When TiFeN in P4/nmm, tetragonal is calculated with PBEsol, the unit cell volume is 60.04 Å³ and the number of formula units Z is 2.